{"formula": "Rb2KTlBr4", "sg": "P2/m", "xc": "LDA", "lowest optical phonon frequency at Γ (imaginary shown as negative) [cm^-1]": 27.42, "average high-frequency dielectric constant": 3.265, "mean long-wavelength refractive index": 1.807}
{"formula": "Ca5Ni15B4", "sg": "P63/mmc", "case": "(10-11) surface, ending in Ca over CaNi and B", "xc": "r2SCAN", "vacuum work function [eV]": 3.32}
{"formula": "Y5Ge2Bi", "sg": "I4/mcm", "xc": "r2SCAN", "total magnetic moment per atom [μB per atom]": 0.24}
{"formula": "RhCoTiHf", "sg": "F-43m, cubic", "xc": "r²SCAN + spin-orbit coupling", "mL(Hf) with spins along the a direction [Bohr magnetons]": 0.003, "mL(Ti) with spins along the a direction [Bohr magnetons]": 0.019, "mL(Co) with spins along the a direction [Bohr magnetons]": 0.053, "mL(Rh) with spins along the a direction [Bohr magnetons]": 0.018}
{"formula": "HfK2H6", "sg": "P-62m, hexagonal", "case": "Co incorporated on the Hf sublattice (CoHf)", "xc": "DD-RSH-CAM", "remark": "further charges may be stable", "acceptor level (0/1−) above Ev [eV]": 4.00, "acceptor level (0/1−) below Ec [eV]": 2.13, "double acceptor level (1−/2−) above Ev [eV]": 4.75, "double acceptor level (1−/2−) below Ec [eV]": 1.38}
{"formula": "Cd3GeO5", "sg": "P4/nmm, tetragonal", "xc": "r2SCAN", "volume [Å3/atom]": 13.6}
{"formula": "Hf7ZrO16", "sg": "P1", "xc": "r²SCAN shifted to the HSE06 gap", "RI (λ = 589 nm, ⊥ ab plane)": 2.11, "index of refraction at 43° to the a-axis for a wavelength of 589 nm": 2.12, "refractive index n at 44° from [010] (λ = 589 nm)": 2.17}
{"formula": "ZnCu3O4", "sg": "P4_2/mmc, tetragonal", "xc": "r²SCAN+rVV10", "total magnetic moment per atom [μB per atom]": 0.00}
{"formula": "SnV6Ge", "sg": "Amm2, orthorhombic", "xc": "r2SCAN", "calculated SOC-corrected band gap [eV]": 0.00}
{"formula": "Cu2Y2O2TeS", "sg": "P4mm, tetragonal", "xc": "r2SCAN", "C11 [GPa]": 190, "C12 [GPa]": 45.2, "C13 [GPa]": 57.5, "C33 [GPa]": 122, "C44 [GPa]": 23.5, "C66 [GPa]": 44.7}
{"formula": "Ag3AsS3", "sg": "R3c, rhombohedral", "xc": "HSE06 + spin-orbit coupling", "undoped Seebeck coefficient at 900 K in the density-of-states scattering model [μV K⁻¹]": 684}
{"formula": "KAsF6", "sg": "R-3m, rhombohedral", "case": "Sr incorporated on the K sublattice (SrK), in the growth regime where the defect forms most readily", "xc": "r²SCAN with HSE06 band edges", "E_f(q = +1, EF = E_VBM) [eV]": -4.48, "E_f(q = -1, EF = E_VBM) [eV]": 7.72}
{"formula": "Mo4CrNb3", "sg": "P4/mmm, tetragonal", "case": "same cell size and shape as Nb3TiMo4", "xc": "r2SCAN", "lowest optical phonon frequency at Γ (imaginary shown as negative) [cm^-1]": 56.96}
{"formula": "K2NiF4-type ZrSr2O4", "xc": "r2SCAN", "ΔHf [eV atom⁻¹]": -3.38}
{"formula": "ZnRuCoTi", "sg": "P4mm, tetragonal", "xc": "r2SCAN", "number of 3d electrons per titanium atom in filled states": 2.9, "titanium 3d band centre (filled states only, Fermi level at zero) [eV]": -2.19, "number of 3d electrons per cobalt atom in filled states": 7.9, "cobalt 3d band centre (filled states only, Fermi level at zero) [eV]": -1.87, "number of 4d electrons per ruthenium atom in filled states": 7.6, "ruthenium 4d band centre (filled states only, Fermi level at zero) [eV]": -2.23}
{"formula": "Ba2LiO2F", "sg": "R-3m", "xc": "r2SCAN", "electron effective mass [m₀]": 0.57}
{"formula": "FeOsZn", "sg": "P4/nmm", "xc": "r2SCAN", "minimum iron–zinc bond distance d_min [angstrom]": 2.62, "shortest Os–Os bond length [angstrom]": 2.62}
{"formula": "Ca3Th2UN6", "sg": "C2/m", "xc": "r2SCAN", "number of 5f electrons per uranium atom in filled states": 2.6, "uranium 5f band centre (filled states only, Fermi level at zero) [eV]": -2.26, "number of 2p electrons per nitrogen atom in filled states": 4.1, "nitrogen 2p band centre (filled states only, Fermi level at zero) [eV]": -3.55}
{"formula": "Zr4HfMg", "sg": "P2_1/m, monoclinic", "xc": "r2SCAN", "Hf 5d projected DOS at the Fermi level (states/eV per Hf atom)": 0.97, "Zr 4d projected DOS at the Fermi level (states/eV per Zr atom)": 1.11}
{"formula": "chalcopyrite GaCuSe2", "case": "under uniaxial strain of -1.6% in the [100] direction", "measured": "unstrained GaCuSe2 (chalcopyrite, I-42d): a = 5.607, c = 11.054 Å, density = 5.56 g/cm³", "xc": "HSE06", "cell parameter along the c axis [angstrom]": 11.18, "theoretical density [g/cm^3]": 5.479, "mean nearest-neighbour distance [angstrom]": 2.428, "minimum first-shell distance around Se [angstrom]": 2.426, "longest Se bond length in the first coordination shell [angstrom]": 2.432, "⟨ε⊥⟩ [%]": 0.586}
{"formula": "FeTiO4", "sg": "I-4m2, tetragonal", "case": "Os incorporated on the Fe sublattice (OsFe), 1 in every 5 substituted", "xc": "HSE06", "remark": "doubtful", "net μ_spin per cell [Bohr magnetons]": 16, "largest single-site spin moment (m_max) [Bohr magnetons]": 3.958}
{"formula": "InBaTe2", "sg": "P2_1/c, monoclinic", "xc": "r²SCAN+rVV10", "In quadrupolar coupling constant CQ (absolute value) [MHz]": 132, "highest nuclear quadrupole resonance frequency of indium [MHz]": 21.4}
{"formula": "VMg4O5", "sg": "I4/m, tetragonal", "xc": "r²SCAN+U", "single-axis rms displacement u_rms (Mg, 0 K) [angstrom]": 0.047, "single-axis rms displacement u_rms (V, 0 K) [angstrom]": 0.036, "single-axis rms displacement u_rms (O, 0 K) [angstrom]": 0.051}
{"formula": "SnMgLi2Cl6", "sg": "R3, rhombohedral", "xc": "r2SCAN", "electron effective mass [m₀]": 1.20}